Calculated properties

According to HSE06+SOC, electron carriers in LuNbO4 [P2/c] has a Seebeck coefficient at 300 K (doping 1e+18 per cm³) of -678 μV/K, a Seebeck coefficient at 300 K (doping 1e+19 per cm³) of -480 μV/K, a Seebeck coefficient at 300 K (doping 1e+20 per cm³) of -284 μV/K and a Seebeck coefficient at 300 K (doping 1e+21 per cm³) of -108 μV/K.

At the r2SCAN+SOC level, valence-band holes in Hf2N2S [P-3m1] shows a Seebeck coefficient at 300 K (doping 1e+18 per cm³) of 396 μV/K, a Seebeck coefficient at 300 K (doping 1e+19 per cm³) of 207 μV/K and a Seebeck coefficient at 300 K (doping 1e+20 per cm³) of 71 μV/K.

According to r2SCAN+SOC, electron carriers in Ag2S [P2_12_12_1] (remark: The undoped crystal's own electrons and holes change the coefficient by 10 μV/K or more up to 10¹⁹ per cm³ at 300 K, up to 10¹⁹ at 600 K and up to 10²⁰ at 900 K, and the second set's often at heavier doping and lower temperature too. Those values hang on the overlap, and on giving electrons and holes the same relaxation time. r2SCAN can close a real gap. HSE06 gives these bands a gap of 0.11 eV) has a Seebeck coefficient at 300 K (doping 1e+18 per cm³) of -60 μV/K, a Seebeck coefficient at 300 K (doping 1e+19 per cm³) of -81 μV/K and a Seebeck coefficient at 300 K (doping 1e+20 per cm³) of -43 μV/K.

At the HSE06+SOC level, valence-band holes in Na3Sn2ClF6 [R-3c] shows a Seebeck coefficient at 300 K (doping 1e+18 per cm³) of 682 μV/K, a Seebeck coefficient at 300 K (doping 1e+19 per cm³) of 483 μV/K, a Seebeck coefficient at 300 K (doping 1e+20 per cm³) of 286 μV/K and a Seebeck coefficient at 300 K (doping 1e+21 per cm³) of 99 μV/K.

According to HSE06+SOC, valence-band holes in neighborite (NaMgF3) (remark: The holes are so heavy that they may hop rather than move in bands, which the calculation assumes) has a Seebeck coefficient at 300 K (doping 1e+18 per cm³) of 874 μV/K, a Seebeck coefficient at 300 K (doping 1e+19 per cm³) of 676 μV/K, a Seebeck coefficient at 300 K (doping 1e+20 per cm³) of 477 μV/K and a Seebeck coefficient at 300 K (doping 1e+21 per cm³) of 280 μV/K.

At the HSE06+SOC level, electron carriers in Bi(BF4)3 [P6_3/m] (remark: The electrons are so heavy that they may hop rather than move in bands, which the calculation assumes) shows a Seebeck coefficient at 300 K (doping 1e+18 per cm³) of -769 μV/K, a Seebeck coefficient at 300 K (doping 1e+19 per cm³) of -570 μV/K, a Seebeck coefficient at 300 K (doping 1e+20 per cm³) of -372 μV/K and a Seebeck coefficient at 300 K (doping 1e+21 per cm³) of -167 μV/K.

At the r2SCAN+SOC level, electrons in TiS2 [R-3m] (remark: The undoped crystal's own electrons and holes change the coefficient by 10 μV/K or more up to 10¹⁹ per cm³ at 300 K, up to 10²⁰ at 600 K and up to 10²⁰ at 900 K, and the second set's often at heavier doping and lower temperature too. Those values, of which some even have their sign reversed, hang on the gap, and on giving electrons and holes the same relaxation time. r2SCAN usually makes a gap too narrow. HSE06 gives these bands a gap of 0.61 eV) shows a Seebeck coefficient at 300 K (doping 1e+18 per cm³) of 40 μV/K, a Seebeck coefficient at 300 K (doping 1e+19 per cm³) of -320 μV/K, a Seebeck coefficient at 300 K (doping 1e+20 per cm³) of -211 μV/K and a Seebeck coefficient at 300 K (doping 1e+21 per cm³) of -75 μV/K.

According to HSE06+SOC, valence-band holes in rhombohedral CaUO4 has a Seebeck coefficient at 300 K (doping 1e+18 per cm³) of 788 μV/K, a Seebeck coefficient at 300 K (doping 1e+19 per cm³) of 590 μV/K, a Seebeck coefficient at 300 K (doping 1e+20 per cm³) of 392 μV/K and a Seebeck coefficient at 300 K (doping 1e+21 per cm³) of 201 μV/K.

According to r2SCAN+SOC, electron carriers in HoPtSb [F-43m] (remark: The undoped crystal's own electrons and holes change the coefficient by 10 μV/K or more up to 10¹⁸ per cm³ at 600 K and up to 10¹⁹ at 900 K, and the second set's often at heavier doping and lower temperature too. Those values hang on the gap, and on giving electrons and holes the same relaxation time. In the DFT code and without spin-orbit coupling, HSE06 gives these bands a gap of 0.74 eV) has a Seebeck coefficient at 300 K (doping 1e+18 per cm³) of -115 μV/K, a Seebeck coefficient at 300 K (doping 1e+19 per cm³) of -73 μV/K, a Seebeck coefficient at 300 K (doping 1e+20 per cm³) of -134 μV/K and a Seebeck coefficient at 300 K (doping 1e+21 per cm³) of -70 μV/K.

According to r2SCAN+SOC, valence-band holes in Cd(CH4N2S)2(SCN)2 [P-1] (remark: The holes are so heavy that they may hop rather than move in bands, which the calculation assumes) has a Seebeck coefficient at 300 K (doping 1e+18 per cm³) of 776 μV/K, a Seebeck coefficient at 300 K (doping 1e+19 per cm³) of 577 μV/K, a Seebeck coefficient at 300 K (doping 1e+20 per cm³) of 379 μV/K and a Seebeck coefficient at 300 K (doping 1e+21 per cm³) of 185 μV/K.

At the HSE06+SOC level, valence-band holes in KAs4O6Br [P6/mmm] shows a Seebeck coefficient at 300 K (doping 1e+18 per cm³) of 614 μV/K, a Seebeck coefficient at 300 K (doping 1e+19 per cm³) of 416 μV/K, a Seebeck coefficient at 300 K (doping 1e+20 per cm³) of 225 μV/K and a Seebeck coefficient at 300 K (doping 1e+21 per cm³) of 71 μV/K.

At the HSE06+SOC level, electron carriers in ordered Cd0.25Zn0.75O [Pmn2_1] shows a Seebeck coefficient at 300 K (doping 1e+18 per cm³) of -304 μV/K, a Seebeck coefficient at 300 K (doping 1e+19 per cm³) of -130 μV/K and a Seebeck coefficient at 300 K (doping 1e+20 per cm³) of -34 μV/K.

At the r2SCAN+SOC level, electron carriers in zinc-blende Ge0.5Si0.5 (remark: The undoped crystal's own electrons and holes change the coefficient by 10 μV/K or more up to 10¹⁹ per cm³ at 900 K, and the second set's often at heavier doping and lower temperature too. Those values hang on the gap, and on giving electrons and holes the same relaxation time. r2SCAN usually makes a gap too narrow. HSE06 gives these bands a gap of 1.04 eV) shows a Seebeck coefficient at 300 K (doping 1e+18 per cm³) of -514 μV/K, a Seebeck coefficient at 300 K (doping 1e+19 per cm³) of -318 μV/K, a Seebeck coefficient at 300 K (doping 1e+20 per cm³) of -138 μV/K and a Seebeck coefficient at 300 K (doping 1e+21 per cm³) of -38 μV/K.

At the HSE06+SOC level, holes in Sr4Bi2O [P21/m] shows a Seebeck coefficient at 300 K (doping 1e+18 per cm³) of 300 μV/K, a Seebeck coefficient at 300 K (doping 1e+19 per cm³) of 158 μV/K, a Seebeck coefficient at 300 K (doping 1e+20 per cm³) of 77 μV/K and a Seebeck coefficient at 300 K (doping 1e+21 per cm³) of 26 μV/K.

According to r2SCAN+SOC, electron carriers in ZnPdF6 [R-3] has a Seebeck coefficient at 300 K (doping 1e+18 per cm³) of -763 μV/K, a Seebeck coefficient at 300 K (doping 1e+19 per cm³) of -565 μV/K, a Seebeck coefficient at 300 K (doping 1e+20 per cm³) of -367 μV/K and a Seebeck coefficient at 300 K (doping 1e+21 per cm³) of -175 μV/K.

At the HSE06+SOC level, electrons in Bi4V2O11 [Cm] shows a Seebeck coefficient at 300 K (doping 1e+18 per cm³) of -489 μV/K, a Seebeck coefficient at 300 K (doping 1e+19 per cm³) of -295 μV/K, a Seebeck coefficient at 300 K (doping 1e+20 per cm³) of -128 μV/K and a Seebeck coefficient at 300 K (doping 1e+21 per cm³) of -31 μV/K.

According to HSE06+SOC, valence-band holes in Sr3SnTe4 [P4/mmm] has a Seebeck coefficient at 300 K (doping 1e+18 per cm³) of 415 μV/K, a Seebeck coefficient at 300 K (doping 1e+19 per cm³) of 218 μV/K, a Seebeck coefficient at 300 K (doping 1e+20 per cm³) of 51 μV/K and a Seebeck coefficient at 300 K (doping 1e+21 per cm³) of 53 μV/K.

According to r2SCAN+SOC, valence-band holes in ordered GaSb0.25As0.75 [P-43m] (remark: The undoped crystal's own electrons and holes change the coefficient by 10 μV/K or more up to 10¹⁸ per cm³ at 600 K and up to 10¹⁹ at 900 K, and the second set's often at heavier doping and lower temperature too. Those values, of which some even have their sign reversed, hang on the gap, and on giving electrons and holes the same relaxation time. r2SCAN usually makes a gap too narrow. HSE06 gives these bands a gap of 0.69 eV) has a Seebeck coefficient at 300 K (doping 1e+18 per cm³) of 415 μV/K, a Seebeck coefficient at 300 K (doping 1e+19 per cm³) of 225 μV/K, a Seebeck coefficient at 300 K (doping 1e+20 per cm³) of 85 μV/K and a Seebeck coefficient at 300 K (doping 1e+21 per cm³) of 32 μV/K.

At the HSE06+SOC level, electron carriers in AgMgF3 [R-3c] shows a Seebeck coefficient at 300 K (doping 1e+18 per cm³) of -403 μV/K, a Seebeck coefficient at 300 K (doping 1e+19 per cm³) of -212 μV/K and a Seebeck coefficient at 300 K (doping 1e+20 per cm³) of -67 μV/K.

At the r2SCAN+SOC level, holes in Ba2Ca(BO3)2 [C2/m] shows a Seebeck coefficient at 300 K (doping 1e+18 per cm³) of 700 μV/K, a Seebeck coefficient at 300 K (doping 1e+19 per cm³) of 502 μV/K, a Seebeck coefficient at 300 K (doping 1e+20 per cm³) of 307 μV/K and a Seebeck coefficient at 300 K (doping 1e+21 per cm³) of 138 μV/K.

According to r2SCAN+SOC, valence-band holes in UO2(H2AsO4)2·H2O [C2/c] (remark: The holes are so heavy that they may hop rather than move in bands, which the calculation assumes) has a Seebeck coefficient at 300 K (doping 1e+18 per cm³) of 690 μV/K, a Seebeck coefficient at 300 K (doping 1e+19 per cm³) of 492 μV/K, a Seebeck coefficient at 300 K (doping 1e+20 per cm³) of 294 μV/K and a Seebeck coefficient at 300 K (doping 1e+21 per cm³) of 98 μV/K.

At the r2SCAN+U+SOC level, electron carriers in 2H-BaNiO3 [P6_3/mmc] shows a Seebeck coefficient at 300 K (doping 1e+18 per cm³) of -730 μV/K, a Seebeck coefficient at 300 K (doping 1e+19 per cm³) of -532 μV/K, a Seebeck coefficient at 300 K (doping 1e+20 per cm³) of -337 μV/K and a Seebeck coefficient at 300 K (doping 1e+21 per cm³) of -157 μV/K.

At the HSE06+SOC level, electron carriers in pyrochlore Bi2Sn2O7 shows a Seebeck coefficient at 300 K (doping 1e+18 per cm³) of -393 μV/K, a Seebeck coefficient at 300 K (doping 1e+19 per cm³) of -204 μV/K, a Seebeck coefficient at 300 K (doping 1e+20 per cm³) of -61 μV/K and a Seebeck coefficient at 300 K (doping 1e+21 per cm³) of -62 μV/K.